Zr$_9$Li$_{17}$N$_{17}$ (R3m) was studied in r2SCAN meta-GGA, where its density equals 4.53 g/cm³, its energy above competing phases equals 40 meV/atom, its cohesive energy equals 4.98 eV/atom and its states at Fermi level equals 0.05 per eV per atom. Ag$_2$SrBaPAs (Imm2) was studied in HSE06 hybrid DFT, where its theoretical band gap equals 0.7 eV.